Calculated properties

huntite (CaMg₃(CO₃)₄) was studied in r2SCAN meta-GGA, where its pressure derivative of the highest mode frequency equals 5.2 cm-1/GPa, its γ_i of the highest-frequency mode equals 0.36, its minimum phonon Gruneisen parameter with a low-frequency cutoff of 50 cm-1 equals -6.3 and its K_0 equals 105 GPa.
Sc2ZrRu (space group Imm2) was studied in r2SCAN meta-GGA, where its CIE 1976 lightness equals 76, its CIELAB a* equals 0.00, its b* (CIELAB color) equals -1 and its chroma C* equals 1.